Computed values

Fe₂ICl₆ (space group C2/c, No. 15)
functional: r2SCAN+U+rVV10
Fermi-level DOS projected onto Fe 3d orbitals (per eV per Fe atom): 0.017
Fermi-level DOS projected onto I 5p orbitals (per eV per I atom): 0.88
Fermi-level DOS projected onto Cl 3p orbitals (per eV per Cl atom): 0.003

LaMgCdGe₂ (space group I4̄m2, No. 119)
functional: r²SCAN
Fermi-level DOS projected onto La 5d orbitals (per eV per La atom): 0.79
Fermi-level DOS projected onto La 4f orbitals (per eV per La atom): 0.14
Fermi-level DOS projected onto Cd 4d orbitals (per eV per Cd atom): 0.018
Fermi-level DOS projected onto Ge 4s orbitals (per eV per Ge atom): 0.053
Fermi-level DOS projected onto Ge 4p orbitals (per eV per Ge atom): 0.39

La3Mg2Al (space group P-3m1)
functional: r²SCAN
Fermi-level DOS projected onto La 5d orbitals (per eV per La atom): 1.34
Fermi-level DOS projected onto La 4f orbitals (per eV per La atom): 0.13
Fermi-level DOS projected onto Al 3p orbitals (per eV per Al atom): 0.55

Sr₃Ir₄Zn₄ (space group I4̄3m, No. 217)
functional: r²SCAN
Fermi-level DOS projected onto Sr 4d orbitals (per eV per Sr atom): 0.043
Fermi-level DOS projected onto Ir 5d orbitals (per eV per Ir atom): 0.13
Fermi-level DOS projected onto Zn 3d orbitals (per eV per Zn atom): 0.003

UHO (space group F4̄3m, No. 216)
functional: r²SCAN
Fermi-level DOS projected onto U 6d orbitals (per eV per U atom): 0.14
Fermi-level DOS projected onto U 5f orbitals (per eV per U atom): 1.25
Fermi-level DOS projected onto O 2p orbitals (per eV per O atom): 0.045
Fermi-level DOS projected onto H 1s orbitals (per eV per H atom): 0.007

Pd₁₂Sn₃Sb (space group P4/mmm, No. 123)
functional: r²SCAN
Fermi-level DOS projected onto Pd 4d orbitals (per eV per Pd atom): 0.14
Fermi-level DOS projected onto Sn 5s orbitals (per eV per Sn atom): 0.013
Fermi-level DOS projected onto Sn 5p orbitals (per eV per Sn atom): 0.18
Fermi-level DOS projected onto Sb 5s orbitals (per eV per Sb atom): 0.027
Fermi-level DOS projected onto Sb 5p orbitals (per eV per Sb atom): 0.48

Ti₄V₉Al₁₁ (space group Cmmm, No. 65)
functional: r²SCAN
Fermi-level DOS projected onto Ti 3d orbitals (per eV per Ti atom): 0.90
Fermi-level DOS projected onto V 3d orbitals (per eV per V atom): 0.73
Fermi-level DOS projected onto Al 3p orbitals (per eV per Al atom): 0.17

Sr₃OsO₆ (space group P1̄, No. 2)
functional: r²SCAN
Fermi-level DOS projected onto Sr 4d orbitals (per eV per Sr atom): 0.042
Fermi-level DOS projected onto Os 5d orbitals (per eV per Os atom): 0.93
Fermi-level DOS projected onto O 2p orbitals (per eV per O atom): 0.15

Mn₂Ru (space group Fd3̄m, No. 227)
functional: r²SCAN
Fermi-level DOS projected onto Mn 3d orbitals (per eV per Mn atom): 0.84
Fermi-level DOS projected onto Ru 4d orbitals (per eV per Ru atom): 1.24

LaAg₂F₆ (space group C2/m, No. 12)
functional: r²SCAN
Fermi-level DOS projected onto Ag 4d orbitals (per eV per Ag atom): 1.18
Fermi-level DOS projected onto La 5d orbitals (per eV per La atom): 0.028
Fermi-level DOS projected onto La 4f orbitals (per eV per La atom): 0.007
Fermi-level DOS projected onto F 2p orbitals (per eV per F atom): 0.18

Mg₃Rh₂Pt (space group P4/mmm, No. 123)
functional: r²SCAN
Fermi-level DOS projected onto Rh 4d orbitals (per eV per Rh atom): 0.56
Fermi-level DOS projected onto Pt 5d orbitals (per eV per Pt atom): 0.24

ordered Sn₀.₅Ge₀.₅P (space group Ima2, No. 46)
functional: r²SCAN
Fermi-level DOS projected onto Sn 5s orbitals (per eV per Sn atom): 0.10
Fermi-level DOS projected onto Sn 5p orbitals (per eV per Sn atom): 0.16
Fermi-level DOS projected onto Ge 4s orbitals (per eV per Ge atom): 0.11
Fermi-level DOS projected onto Ge 4p orbitals (per eV per Ge atom): 0.16
Fermi-level DOS projected onto P 3p orbitals (per eV per P atom): 0.16